Task: estimate the r²SCAN result for CrPt2Si3 [Pmc2_1].
Answer: elastic tensor component C44 44.3 GPa, elastic tensor component C55 102 GPa and elastic tensor component C66 139 GPa

Task: estimate the PET-OMAD-S (machine-learned potential) result for CdGa4P4S [R3m].
Answer: C44 33.18 GPa, Poisson's ratio from the Hill-averaged bulk and shear moduli 0.280, isotropic aggregate V_P 5.372 km s⁻¹, polycrystalline transverse sound velocity 2.969 km s⁻¹ and Debye characteristic temperature from elastic data 357.6 K

Task: estimate the r²SCAN+rVV10 with HSE06 band edges result for the cubic NaCl(100)/cubic ZnS(110) heterojunction.
Answer: band offset VBM(NaCl) − VBM(ZnS) -1.67 eV and band offset CBM(NaCl) − CBM(ZnS) 1.62 eV

Q: What does r²SCAN with HSE06 band edges give for Ga vacancy in ZnGa2GeN4 [I-42m]?
A: The E(2+/3+) - E_VBM is 0.42 eV, the E_CBM - E(2+/3+) is 2.57 eV, the E(−/0) - E_VBM is 1.55 eV, the E_CBM - E(−/0) is 1.44 eV, the E(3−/2−) - E_VBM is 2.41 eV and the E_CBM - E(3−/2−) is 0.58 eV.

Q: What does r²SCAN give for lanthanum incorporated on the vanadium sublattice in scheelite-type lutetium orthovanadate [I4_1/a] (La doping level: 12.5%)?
A: The length of lattice vector a is 5.063 Å, the c is 11.01 Å, the average distance from the dopant site to its 4 nearest neighbors is 2.208 Å and the ΔV_atom/V_atom is 3.945 %.

Q: What does r²SCAN give for Lu2WO6 [P2/c] (at 600 K)?
A: The ω at 50% κ_ph accumulation (100 nm grains) is 59 1/cm and the ω at 90% κ_ph accumulation (100 nm grains) is 234 1/cm.

Task: estimate the r²SCAN result for SrCu2F11 [I4/mcm].
Answer: E above hull 115 meV atom⁻¹, energy of cohesion 3.13 eV atom⁻¹ and density 3.35 g cm⁻³

Q: What does r²SCAN give for dysprosium aluminum borate [R32]?
A: The density-of-states mass of conduction electrons is 5.4 m_0, the effective density of states in the conduction band at room temperature is 3.2e+20 cm^-3, the energy of the next conduction band above the lowest one is 0.47 eV, the hole effective mass is 39 m_0, the m_h* (DOS) is 27 m_0 and the 300 K effective density of valence-band states N_V is 3.6e+21 cm^-3.

Q: What does PBEsol0 give for K2Zn2STeSe [Cm] (on the lattice of K2Cd2STeSe)?
A: The theoretical bandgap energy is 2.96 eV.

Q: What does r²SCAN give for Hf6Ga2B [P-62m]?
A: The density of electronic states at ε_F is 0.73 per eV per atom.

Task: estimate the r²SCAN+U result for Na3CoSc3O8 [R-3m].
Answer: formation energy per atom -2.72 eV atom⁻¹

Task: estimate the r²SCAN result for Ca3Mg4Zn4 [Immm].
Answer: ρλ figure of merit along the worst transport axis 21.1 ×10⁻¹⁶ Ω m²

Task: estimate the r²SCAN+U result for BaCaNiF6 [P-31c].
Answer: density-of-states mass of conduction electrons 21 m_0, effective density of states in the conduction band at room temperature 2.3e+21 cm^-3, splitting between the lowest CB and the next like-spin CB 0.00 eV, energy offset to the CBM of the other spin channel 0.35 eV, m_h* (DOS) 37 m_0 and 300 K effective density of valence-band states N_V 5.6e+21 cm^-3

Task: estimate the r²SCAN with HSE06 band edges result for nickel incorporated on the magnesium sublattice in clinoenstatite (magnesium metasilicate) [P2_1/c] (atomic position 4e: 0.25, 0.65, 0.47) (remark: further charges may be stable).
Answer: photoluminescence linewidth at room temperature for recombination of a conduction-band electron with the defect in charge state +1 0.78 eV

Q: What does r²SCAN give for RuRh2Pd (11-20) [R-3m] (film 4.0 angstroms in thickness)?
A: The surface energy per unit area is 2.47 J m⁻².

Q: What does rVV10 give for La3YO4Br2I2 [I4mm]?
A: The formation energy per atom is -3.15 eV atom⁻¹.

Task: estimate the r²SCAN result for Sc4PtCu2Ag [R-3m].
Answer: EFG tensor eigenvalue V_zz for Cu -0.10 ×10²¹ V/m², EFG asymmetry (Cu) 0.00, magnitude of C_Q(Cu) 0.532 MHz, frequency of the uppermost Cu NQR line 0.266 MHz, EFG tensor eigenvalue V_zz for Ag -2.40 ×10²¹ V/m² and EFG asymmetry (Ag) 0.00

Task: estimate the HSE06 result for LaYCu4 [F-43m] (on the lattice of LaYRu4).
Answer: D(E) averaged from about 0.2 eV below to about 0.2 eV above E_F 0.790 states/eV per atom

Q: What does HSE06 with spin–orbit coupling give for hole-type charge carriers in ZnInGaSe4 [I-4]?
A: The maximum power factor per unit relaxation time (PF/τ) for Seebeck magnitudes ≥ 100 μV/K at room temperature is 8.1 ×10¹⁰ W/(m K² s) and the maximum power factor per unit relaxation time (PF/τ) for Seebeck magnitudes ≥ 100 μV/K at 600 K is 28 ×10¹⁰ W/(m K² s).

Q: What does the RPA on the spins' coupling (on r²SCAN+U's orbitals) give for vanadyl hydroxide [C2/c] (remark: too small to rank the orders)?
A: The energy of antiparallel relative to parallel spins in the random phase approximation is -2 meV per magnetic atom.

Q: What does r²SCAN give for NdNi2In [Pmma]?
A: The atomic volume is 18.6 Å³/atom.

Q: What does r²SCAN give for Zr5GeSb3 (10-10) [P6_3/mcm] (outermost layer Sb, subsurface Zr)?
A: The work function Φ is 4.13 eV.

Q: What does r²SCAN give for Cu3AlS4 [P-43m]?
A: The magnetic moment is 0.00 Bohr magnetons per atom.

Task: estimate the HSE06 result for CuSnF6 [P-1].
Answer: high-frequency dielectric constant 2.24, refractive index 1.50, optical birefringence 0.032, R (below E_g) 0.039 and clamped-ion polarisability 7.32 Å³ per formula unit